Q: What does r²SCAN with HSE06 band edges give for a nitrogen vacancy defect in BeCN<sub>2</sub> (space group I-42d) (remark: further charges may be stable)?
A: The number of unpaired electrons per defect of charge +1 is 0.00 and the number of unpaired electrons per defect of charge 0 is 1.

Task: estimate the DFT-r2SCAN result for a (10-13)-oriented surface of Zr<sub>2</sub>Co<sub>3</sub>Ga (space group P6<sub>3</sub>/mmc).
Answer: surface energy 2.05 J m⁻²

Q: What does DFT-r2SCAN give for Tl<sub>2</sub>In<sub>3</sub>P<sub>3</sub>S<sub>3</sub> (space group Pm)?
A: The volumetric mass density is 5.182 g cm⁻³, the ⟨d<sub>NN</sub>⟩ is 2.504 Å, the a is 5.885 Å, the lattice parameter b is 4.141 Å, the c is 12.39 Å and the lattice parameter β (conventional cell) is 90.33 degrees.

Task: estimate the DFT-r2SCAN result for Ni<sub>7</sub>Pt (space group Fm-3m).
Answer: absorptive part of the interband relative permittivity at 0.5 eV 72, absorptive part of the interband relative permittivity at 0.75 eV 38, absorptive part of the interband relative permittivity at 1 eV 32, absorptive part of the interband relative permittivity at 1.25 eV 32, absorptive part of the interband relative permittivity at 1.5 eV 32 and absorptive part of the interband relative permittivity at 2 eV 25

Q: What does DFT-r2SCAN give for Sc2SbSe (space group P-6m2)?
A: The absorptive part of the interband relative permittivity at 0.5 eV is 3.1, the absorptive part of the interband relative permittivity at 0.75 eV is 8.6, the absorptive part of the interband relative permittivity at 1 eV is 9.6, the absorptive part of the interband relative permittivity at 1.25 eV is 9.2, the absorptive part of the interband relative permittivity at 1.5 eV is 9.8 and the absorptive part of the interband relative permittivity at 2 eV is 9.1.

Q: What does DFT-r2SCAN give for LaRh<sub>5</sub>Ge<sub>2</sub> (space group Immm)?
A: The unscreened Drude plasma energy is 3.80 eV, the unscreened plasma energy (minimum over polarisation directions) is 3.49 eV, the lowest bulk plasmon energy is 20.07 eV, the plasmonic quality factor −ε<sub>1</sub>/ε<sub>2</sub> at 633 nm is 0.13, the solar absorptance α<sub>s</sub> (opaque) is 38 % and the luminous transmittance of a 10 nm thick film is 21 %.

Q: What does r²SCAN with HSE06 band edges give for a nitrogen vacancy defect in Ca<sub>4</sub>TiN<sub>4</sub> (space group P-1) (2i site at (0.03, 0.29, 0.89), under the growth conditions most favorable for the defect) (remark: further charges may be stable)?
A: The defect formation energy of the +3 charge state for E<sub>F</sub> at the valence band edge is -2.90 eV, the defect formation energy of the +2 charge state for E<sub>F</sub> at the valence band edge is -1.99 eV, the defect formation energy of the +1 charge state for E<sub>F</sub> at the valence band edge is -1.10 eV, the defect formation energy of the 0 charge state for E<sub>F</sub> at the valence band edge is 1.20 eV and the defect formation energy of the -1 charge state for E<sub>F</sub> at the valence band edge is 4.28 eV.

Task: estimate the BEEF-vdW result for a neutral indium vacancy defect (site 2 of 2) in In<sub>3</sub>Al<sub>2</sub>As<sub>5</sub> (space group C2/m) (30 atoms/cell).
Answer: DOS within ~0.4 eV of E<sub>F</sub> 0.510 states/eV per atom

Q: What does r²SCAN+U give for Sr<sub>16</sub>BiSc<sub>7</sub>W<sub>8</sub>O<sub>48</sub> (space group P-1)?
A: The K<sub>0</sub> is 158 GPa.

Q: What does DFT-r2SCAN give for MnFeSi (space group P-62m)?
A: The Fermi-level density of states is 0.52 per eV per atom.

Task: estimate the DFT-r2SCAN result for GdTaON2 (space group Pna21).
Answer: K<sub>0</sub> 213 GPa

Task: estimate the r²SCAN+U result for Tl2MgCoF6 (space group Fm-3m).
Answer: energy separation to the next valence band of the same spin 0.00 eV